Calculated properties

In3Li3Rh2 (space group R3m, No. 160) by PET-OMat, on slabs that it relaxed and DFT didn't → weighted surface energy of the Wulff shape (slabs relaxed by MLIP only) 0.852 J m-2, area fraction of the dominant facet family in the Wulff shape (slabs relaxed by MLIP only) 33 %, equilibrium crystal shape (ECS) flatness with MLFF-only slab relaxation 1.03, elongation of the equilibrium crystal habit, based on surface slabs optimised with a machine-learned potential alone 1, ECS sphericity from surface slabs optimised with an ML potential alone 0.94